Compound & Space group & Case & Method & Remark & Result \\
\hline
orthorhombic RuWP & Pnma & - & DFT (r2SCAN) & - & mean Bader charge (W) 0.94 e; mean Bader charge (Ru) -0.28 e; mean Bader charge (P) -0.66 e \\
hexagonal SnRhTi & P-62m & - & DFT (r2SCAN) & - & plasma frequency 1.38 eV; rms Fermi velocity 1.93 ×10⁵ m/s; resistivity times mean free path 55.2 ×10⁻¹⁶ Ω m²; lowest plasma frequency 0.82 eV; highest plasma frequency 2.09 eV; resistivity times mean free path along best axis 26.6 ×10⁻¹⁶ Ω m² \\
rhombohedral Mo$_{2}$W$_{3}$Nb$_{2}$ & R-3m & neutral Mo on the Nb site (Mo$_\text{Nb}$), supercell size: 28 atoms, reference: pure elements & DFT (LDA) & doubtful: it includes the strain energy of another functional's geometry & formation energy 0.35 eV \\
ZnInGaO4 & R3m & V on Ga's site & r2SCAN with HSE06 band edges & - & emission width at 300 K (hole capture at charge +1) 0.60 eV \\
stannite ZnCu$_{2}$SiS$_{4}$ & I-42m & Si on the Zn site (Si$_\text{Zn}$), at the defect's most favorable μ limit & r2SCAN with HSE06 band edges & - & formation energy with Fermi level in mid gap 2.24 eV \\
Ca7Sn3O2 & Cmmm & - & DFT (r2SCAN) & - & wavelength (dip in reflectance) 410 nm; reflectance (dip in reflectance) 28 % \\
cubic Rh$_{4}$Sc$_{11}$ & Fm-3m & - & DFT (r2SCAN) & - & magnetic moment 0.03 μB/atom \\
La2NTeF & I-4m2 & at 300 K & DFT (r2SCAN) & - & cubic forces at classical thermal displacements percent of harmonic 15; four phonon percent of heat carrying phonons scattering 13; tunnelling percent of conductivity 3 \\
orthorhombic Au$_{2}$CaGeSe$_{4}$ & I222 & electron carriers & HSE06 + SOC & - & Seebeck coefficient at 600 K (doping 1e+18 per cm³) -509 μV/K; Seebeck coefficient at 600 K (doping 1e+19 per cm³) -315 μV/K; Seebeck coefficient at 600 K (doping 1e+20 per cm³) -146 μV/K; Seebeck coefficient at 600 K (doping 1e+21 per cm³) -57 μV/K \\
Mg2Zn2SSe3 & R3m & - & HISS+SOC & - & volume 23.5 Å³/atom \\
triclinic Mo$_{7}$Si$_{16}$PO$_{48}$ & P1 & - & r2SCAN+U & - & volume 11.7 Å³/atom \\
rhombohedral Al$_{3}$O$_{3}$N & R-3m & - & DFT (r2SCAN) & - & rms displacement along one axis at 298 K (Al) 0.055 Å; rms displacement along one axis at 298 K (O) 0.059 Å; rms displacement along one axis at 298 K (N) 0.055 Å \\